Calculated properties

## rhombohedral Ga₄Ir₂CoSc [R3̄m]
r2SCAN results
net spin moment: 0.00 μB per atom

## Y2FeC [Immm]
r2SCAN+rVV10 results
net spin moment: 0.00 μB per atom

## bcc hafnium
r2SCAN results
net spin moment: 0.00 μB per atom

## orthorhombic ZnHg₂S₃ [Cmc2₁]
r2SCAN+rVV10 results
net spin moment: 0.00 μB per atom

## K3TiCl6 [R-3]
LDA results
net spin moment: 0.10 μB per atom

## orthorhombic AlY₂Ge₂Si [Pnma]
r2SCAN results
net spin moment: 0.00 μB per atom

## rhombohedral CrY₂N [R3̄m], (0001) in-plane biaxial strain of +1.5%
LDA results
net spin moment: 0.96 μB per atom

## MoBr3 [Pmmn]
HSE06+D3 results
remark: in its own antiferromagnetic order
net spin moment: 0.00 μB per atom

## Yb5Fe4Al17Si6 [P4/mmm]
r2SCAN results
net spin moment: 0.00 μB per atom

## tetragonal Co₅VSc₂B₂ [P4/mbm]
r2SCAN results
net spin moment: 0.17 μB per atom

## tetragonal CrCeBa₂O₆ [I4/mmm]
r2SCAN+U results
net spin moment: 0.00 μB per atom

## hexagonal CoTiGe [P6̄2m], (0001) in-plane biaxial strain of +2.4%
PBEsol results
net spin moment: 0.16 μB per atom